When Al on Ge's site in cristobalite-like GeSe2 in I-42d (in the growth that favours it most) is calculated with r2SCAN+rVV10 with HSE06 band edges (remark: further charges may be stable), the ΔE$_f$(q = +1) with the Fermi energy at the VBM is 0.91 eV, the ΔE$_f$(q = 0) with the Fermi energy at the VBM is 0.84 eV and the ΔE$_f$(q = -1) with the Fermi energy at the VBM is 1.22 eV.
We ran r2SCAN+rVV10 with HSE06 band edges on the Sn$_{i}$ defect in alpha-SnSe (Δμ at the growth limit of lowest defect ΔH$_f$) (remark: further charges may be stable) and found that its ΔE$_f$(q = +4) with the Fermi energy at the VBM is 1.03 eV, its ΔE$_f$(q = +3) with the Fermi energy at the VBM is 1.10 eV, its ΔE$_f$(q = +2) with the Fermi energy at the VBM is 1.28 eV and its ΔE$_f$(q = +1) with the Fermi energy at the VBM is 2.16 eV.
We ran r2SCAN with HSE06 band edges on the V$_{Al}$ defect in triclinic AlGa$_3$O$_6$ in P$\bar{1}$ (Δμ at the growth limit of lowest defect ΔH$_f$) and found that its ΔE$_f$(q = +2) with the Fermi energy at the VBM is 4.34 eV, its ΔE$_f$(q = +1) with the Fermi energy at the VBM is 5.35 eV, its ΔE$_f$(q = -2) with the Fermi energy at the VBM is 9.71 eV and its ΔE$_f$(q = -3) with the Fermi energy at the VBM is 12.38 eV.
When the Sb$_{Te}$ defect in tetragonal PbTeO$_3$ (Δμ at the growth limit of lowest defect ΔH$_f$) is calculated with r2SCAN with HSE06 band edges, the ΔE$_f$(q = +3) with the Fermi energy at the VBM is -1.11 eV and the ΔE$_f$(q = -1) with the Fermi energy at the VBM is 2.96 eV.
When the Tm$_{Sr}$ defect in double perovskite ScSr$_2$SbO$_6$ in P2$_1$/c (Δμ at the growth limit of lowest defect ΔH$_f$) is calculated with r2SCAN with HSE06 band edges (remark: further charges may be stable), the ΔE$_f$(q = +1) with the Fermi energy at the VBM is -2.06 eV and the ΔE$_f$(q = -1) with the Fermi energy at the VBM is 7.06 eV.
We ran r2SCAN with HSE06 band edges on the H$_{i}$ defect in half-Heusler SnNiZr (Δμ at the growth limit of lowest defect ΔH$_f$) and found that its ΔE$_f$(q = +1) with the Fermi energy at the VBM is 0.61 eV, its ΔE$_f$(q = 0) with the Fermi energy at the VBM is 1.18 eV and its ΔE$_f$(q = -1) with the Fermi energy at the VBM is 2.43 eV.
We ran r2SCAN with HSE06 band edges on Dy on Sr's site in Sr7Zr(BO3)6 in R-3 (site 3a at 0 0 0, in the growth that favours it most) (remark: further charges may be stable) and found that its ΔE$_f$(q = +1) with the Fermi energy at the VBM is -3.66 eV, its ΔE$_f$(q = 0) with the Fermi energy at the VBM is 0.77 eV and its ΔE$_f$(q = -1) with the Fermi energy at the VBM is 7.48 eV.
When the V$_{Zn}$ defect in trigonal Zn$_4$MgO$_5$ in P3m1 (at (0, 0, 0.4) on Wyckoff site 1a, growth optimized to form this defect) is calculated with r2SCAN with HSE06 band edges, the ΔE$_f$(q = -2) with the Fermi energy at the VBM is 6.38 eV.
When the H$_{i}$ defect in rhombohedral La$_2$OSeF$_2$ in R$\bar{3}$m (Δμ at the growth limit of lowest defect ΔH$_f$) is calculated with r2SCAN with HSE06 band edges, the ΔE$_f$(q = +1) with the Fermi energy at the VBM is -0.65 eV and the ΔE$_f$(q = -1) with the Fermi energy at the VBM is 3.05 eV.
When the N$_{i}$ defect in orthorhombic ZnGeN$_2$ in Pna2$_1$ (at the chemical potentials of the host's decomposition phases) is calculated with r2SCAN with HSE06 band edges, the ΔE$_f$(q = +3) with the Fermi energy at the VBM is 3.09 eV, the ΔE$_f$(q = +2) with the Fermi energy at the VBM is 2.59 eV, the ΔE$_f$(q = +1) with the Fermi energy at the VBM is 3.53 eV, the ΔE$_f$(q = 0) with the Fermi energy at the VBM is 5.17 eV and the ΔE$_f$(q = -1) with the Fermi energy at the VBM is 7.91 eV.
We ran r2SCAN with HSE06 band edges on the Zn$_{Ga}$ defect in tetragonal GaZn$_2$AgO$_4$ in I$\bar{4}$2m (at the chemical potentials of the host's decomposition phases) and found that its ΔE$_f$(q = +1) with the Fermi energy at the VBM is 0.96 eV, its ΔE$_f$(q = 0) with the Fermi energy at the VBM is 0.82 eV and its ΔE$_f$(q = -1) with the Fermi energy at the VBM is 1.88 eV.
We ran r2SCAN+rVV10 with HSE06 band edges on F vacancy in BaSb2F12 in P-1 (site 2i at 0.46 0.78 0.09, in the growth that favours it most) (remark: further charges may be stable) and found that its ΔE$_f$(q = +1) with the Fermi energy at the VBM is -2.84 eV, its ΔE$_f$(q = 0) with the Fermi energy at the VBM is 2.07 eV and its ΔE$_f$(q = -1) with the Fermi energy at the VBM is 7.57 eV.